Calculated properties

r²SCAN gives La2Mg16Pd (R3m) a formation energy relative to the convex hull of 48 meV atom⁻¹, a cohesive energy of the solid of 2.19 eV per atom, a Fermi-level density of states of 0.56 per eV per atom, a bare linear specific-heat coefficient γ$_b$ of 24.9 mJ/(mol K²) and a volumetric mass density of 2.83 g/cm^3.

PBEsol+DMFT predicts that Y3TiCo8 (R3m) (at 2.5 GPa) has an electronic heat capacity coefficient of 49.49 mJ/(mol K²).

r²SCAN predicts that Y3ScRh8 (R3m) has a formation energy relative to the convex hull of 19 meV atom⁻¹, a cohesive energy of the solid of 5.75 eV per atom, a Fermi-level density of states of 0.50 per eV per atom, a bare linear specific-heat coefficient γ$_b$ of 14.2 mJ/(mol K²) and a volumetric mass density of 9.11 g/cm^3.

r²SCAN predicts that Co2Ni3 (C2/m) has a formation energy relative to the convex hull of 110 meV atom⁻¹, a cohesive energy of the solid of 4.59 eV per atom, a Fermi-level density of states of 0.99 per eV per atom, a bare linear specific-heat coefficient γ$_b$ of 11.60 mJ/(mol K²) and a volumetric mass density of 9.06 g/cm^3. When Co0.4Ni0.6 (alloy, Fm-3m) is measured, the density is 9 g/cm³ (film, electrodeposited).

r²SCAN predicts that Hf$_4$NS$_5$ (C2/m, monoclinic) has a formation energy relative to the convex hull of 89 meV atom⁻¹, a cohesive energy of the solid of 6.23 eV per atom, a Fermi-level density of states of 0.22 per eV per atom, a bare linear specific-heat coefficient γ$_b$ of 5.1 mJ/(mol K²), a volumetric mass density of 7.99 g/cm^3 and a formation energy with SOC of -1.729 eV per atom.

r²SCAN+U gives MoMn$_2$CaBa$_4$O$_{12}$ (R3m, rhombohedral) a phonon entropy S$_{ph}$(50 K) of 52 J/(mol K), a phonon entropy S$_{ph}$(100 K) of 152 J/(mol K), a phonon entropy S$_{ph}$(200 K) of 334 J/(mol K), a phonon entropy S$_{ph}$(298 K) of 480 J/(mol K), a phonon entropy S$_{ph}$(600 K) of 786 J/(mol K) and a phonon entropy S$_{ph}$(1000 K) of 1030 J/(mol K).

r²SCAN predicts that AuUGe (P6$_3$/mmc, hexagonal) has a formation energy relative to the convex hull of 0.0 meV atom⁻¹, a cohesive energy of the solid of 4.74 eV per atom, a Fermi-level density of states of 0.88 per eV per atom, a bare linear specific-heat coefficient γ$_b$ of 6.24 mJ/(mol K²), a volumetric mass density of 12.68 g/cm^3 and a formation energy with SOC of -0.501 eV per atom.

PBEsol+DMFT predicts that RuNi (P4/mmm, tetragonal) (on the lattice of NiPt) has an electronic heat capacity coefficient of 9.120 mJ/(mol K²).

PBEsol+DMFT gives Co$_4$MgTe$_2$Se$_3$ (P1, triclinic) an electronic heat capacity coefficient of 47.27 mJ/(mol K²).

r²SCAN+rVV10 gives Cm$_2$CBr$_2$ (P$\bar{3}$m1, trigonal) a formation energy relative to the convex hull of 33 meV atom⁻¹, a cohesive energy of the solid of 5.12 eV per atom, a Fermi-level density of states of 0.06 per eV per atom, a bare linear specific-heat coefficient γ$_b$ of 0.18 ×10⁻⁴ k_B/K per atom, a volumetric mass density of 8.87 g/cm^3 and a total magnetization of 14 μB per formula unit.

r²SCAN predicts that GaFe$_5$Ti$_6$ (Immm, orthorhombic) has a formation energy relative to the convex hull of 25 meV atom⁻¹, a cohesive energy of the solid of 4.79 eV per atom, a Fermi-level density of states of 0.57 per eV per atom, a bare linear specific-heat coefficient γ$_b$ of 16.2 mJ/(mol K²) and a volumetric mass density of 6.33 g/cm^3.

r²SCAN gives Fe$_5$Ti$_6$Ge (Immm, orthorhombic) a formation energy relative to the convex hull of 48 meV atom⁻¹, a cohesive energy of the solid of 4.90 eV per atom, a Fermi-level density of states of 0.46 per eV per atom, a bare linear specific-heat coefficient γ$_b$ of 13.0 mJ/(mol K²) and a volumetric mass density of 6.35 g/cm^3.

PBEsol+DMFT predicts that the (001) surface of Co4Pt3 (I4/mmm) (12.5 Å film) has an electronic heat capacity coefficient of 171.71 mJ/(mol K²).

r²SCAN predicts that Al$_2$CuSc (Cmcm, orthorhombic) has a formation energy relative to the convex hull of 0.0 meV atom⁻¹, a cohesive energy of the solid of 4.26 eV per atom, a Fermi-level density of states of 0.44 per eV per atom, a bare linear specific-heat coefficient γ$_b$ of 4.16 mJ/(mol K²) and a volumetric mass density of 4.15 g/cm^3.

PBEsol+DMFT gives TaRh3B (Pm-3m) an electronic heat capacity coefficient of 16.965 mJ/(mol K²).

r²SCAN+rVV10 gives amorphous Hf55Zr26Ti19 oxide (remark: a learned potential made the glass) a phonon entropy S$_{ph}$ (T = 300 K) of 2.31 k_B per atom and a zero-point energy per atom of 69.3 meV atom⁻¹.